Simulation summary

* Zr9Mo4P (P63/mmc): r²SCAN free-carrier plasma frequency 1.81 eV, root-mean-square Fermi velocity 1.96 ×10⁵ m/s, resistivity–mean free path product (ρλ) 32.0 ×10⁻¹⁶ Ω m², smallest principal plasma frequency 1.50 eV, max. plasma freq. 2.30 eV, ρλ product along the best axis 20.9 ×10⁻¹⁶ Ω m²
* Cu2CdSiTeS3 (Cm): r2SCAN + spin-orbit coupling (remark: The undoped crystal's own electrons and holes change the coefficient by 10 μV/K or more up to 10¹⁸ per cm³ at 900 K, and the second set's often at heavier doping and lower temperature too. Those values hang on the gap, and on giving electrons and holes the same relaxation time. r2SCAN usually makes a gap too narrow. HSE06 gives these bands a gap of 1.70 eV) undoped thermopower at 600 K with ∇T along the direction of best electrical conduction -306 μV/K, undoped thermopower at 900 K with ∇T along the direction of best electrical conduction -246 μV/K, Seebeck coefficient S of the undoped material at 600 K along the axis of second-highest conductivity -672 μV/K, Seebeck coefficient S of the undoped material at 900 K along the axis of second-highest conductivity -470 μV/K, intrinsic Seebeck coefficient along the least conductive principal axis at 600 K -709 μV/K, intrinsic Seebeck coefficient along the least conductive principal axis at 900 K -448 μV/K